Simulation summary

SrCaAu2Sn2 (space group P-3m1, No. 164) | DFT-r2SCAN | DOS within ~0.2 eV of EF: 0.300 states/eV per atom | isotropically averaged Drude plasma energy: 3.671 eV | bare in-plane plasma frequency ωp,ab: 3.862 eV | free-carrier plasma energy in the c direction: 3.257 eV | ⟨ρλ⟩ (orientational average): 26.50 10⁻¹⁶ Ω m² | basal-plane ρλ: 25.07 10⁻¹⁶ Ω m²
Ta3W2Mo (space group Cmmm, No. 65), ε_biax = +0.5% in the (100) plane | DFT-r2SCAN | DOS within ~0.4 eV of EF: 0.756 states/eV per atom | average in-plane stress (tensile positive): 1.189 GPa
Fr2TlGdF6 (space group Fm-3m, No. 225) | DFT-r2SCAN | spin splitting between the valence band edges: 0.14 eV | conduction band edge splitting ΔEc between spin channels: 0.09 eV
SrAgZn2 (space group R3m, No. 160) | DFT-r2SCAN | C11: 98.1 GPa | C12: 38.3 GPa | C13: 19.8 GPa | C33: 69.1 GPa | C44: 9.9 GPa | C14: 3.6 GPa
Y2Sc3Ni2 (space group C2/m, No. 12) | DFT-r2SCAN | average Bader charge of Y: 0.99 e | average Bader charge of Sc: 0.98 e | average Bader charge of Ni: -2.45 e
zincblende SiGe (space group F-43m, No. 216), P–vacancy defect pair (P(Si)–V(Ge)), ordered arrangement of the alloy atoms | DFT-r2SCAN (remark: P_Si–v_Ge(+1) can rearrange into a lower defect; P_Si–v_Ge(0) can rearrange into a lower defect; at or just beyond a band edge in HSE06) | (0/+1) charge transition level above the VBM: -0.07 eV
Hf4CTe5 (space group C2/m) | DFT-r2SCAN | C-site Vzz: -1.47 ×10²¹ V/m² | C quadrupolar asymmetry parameter ηQ: 0.22
(0001) Ag4CuS2 surface (space group R-3m, No. 166), 7.1 Å slab | vdW-DF3-opt2 (remark: doubtful: it includes the strain energy of another functional's geometry) | γ_surf: 0.30 J m-2
LaMn6Sn6 (space group P6/mmm) | DFT-r2SCAN | D_calc: 7.34 g/cc | energy relative to competing phases: 31 meV per atom | E_coh per atom: 3.49 eV/atom | N(EF): 0.62 per eV per atom
SnF2Cl2 (space group P2/c, No. 13), at 4.5 gigapascals | rVV10 | lowest optical phonon frequency at Γ (imaginary shown as negative): 72.68 1/cm
YPdGa3 (space group Pnma) | DFT-r2SCAN | Y 4d partial density of states at the Fermi level per eV per Y atom: 0.64 | Pd 4d partial density of states at the Fermi level per eV per Pd atom: 0.17 | Ga 4s partial density of states at the Fermi level per eV per Ga atom: 0.035 | Ga 4p partial density of states at the Fermi level per eV per Ga atom: 0.27
CuB2S4O16 (space group P-1, No. 2) | r²SCAN and HSE06 | frequency of the most intense IR-active phonon: 1012 1/cm | infrared intensity IIR of the strongest IR-active phonon: 4066 km/mol | summed IR intensity ΣI_IR: 18215 km/mol | highest polar longitudinal optical phonon frequency: 1421 1/cm
HfS3/WSSe vdW heterojunction | r²SCAN+rVV10 with HSE06 band edges | conduction-band offset (HfS3 minus WSSe): -1.265 eV
CaCoF5 (space group Cm, No. 8) | r²SCAN+U | formation energy: -3.00 eV/atom
gamma-TiH (space group P42/mmc) | DFT-r2SCAN | C11: 239 GPa | C12: 61.3 GPa | C13: 98.4 GPa | C33: 242 GPa | C44: 71.9 GPa | C66: 7.7 GPa
AgPbH2Cl8 (space group P-1, No. 2) | r²SCAN+rVV10 | hole eff. mass (3° from [110]): 3.9 m_e | effective mass of holes at 22° to the c-axis: 18 m_e | hole eff. mass (18° from [1−11]): 29 m_e
Ca8MgAu2 (space group C2/m, No. 12) | DFT-r2SCAN | real part of the dielectric function at 633 nm: -9.2 | ε″(633 nm): 7.2
LaAgSb (space group P6_3/mmc, No. 194) | r²SCAN+rVV10 | solar absorptance αs (opaque): 54 % | visible light transmission (VLT) through a 10 nm film: 24 % | width of the energy range where the principal components of Re ε differ in sign: 0.00 eV | avg. Im ε_inter for λ from 800 to 2500 nm: 11
K4Pt2Te3Se (space group Cm, No. 8) | DFT-HSE06 | calculated direct band gap: 2.056 eV
SrCa2PbBr8 (space group P2/m, No. 10) | r²SCAN+rVV10 | modulus of the calcium nuclear quadrupole coupling e²Qq/h: 0.715 MHz | highest nuclear quadrupole resonance frequency of calcium: 0.142 MHz | Pb-site Vzz: 4.01 ×10²¹ V/m² | Pb quadrupolar asymmetry parameter ηQ: 0.57
SnGe4C (space group I-4m2, No. 119) | DFT-PBEsol (remark: without LO-TO splitting) | highest phonon wavenumber at q = 0 (without LO–TO splitting): 465 1/cm
ZnCdO2 (space group P-6m2) | OFR2 | DOS within ~0.4 eV of EF: 0.145 states/eV per atom
LaTiSi3 (space group P63/mmc) | DFT-PBEsol | B0: 109 GPa
Cd2Sn2Sb3P (space group C2, No. 5) | HSE06+SOC | electrical conductivity per relaxation time σ/τ of the undoped material in its most conductive direction at 300 K: 0.0055 ×10¹⁸ per Ω m s | electrical conductivity per relaxation time σ/τ of the undoped material in its most conductive direction at 600 K: 0.19 ×10¹⁸ per Ω m s | electrical conductivity per relaxation time σ/τ of the undoped material in its most conductive direction at 900 K: 0.74 ×10¹⁸ per Ω m s | σ2/τ (undoped, 300 K): 0.0041 ×10¹⁸ per Ω m s | σ2/τ (undoped, 600 K): 0.14 ×10¹⁸ per Ω m s | σ2/τ (undoped, 900 K): 0.56 ×10¹⁸ per Ω m s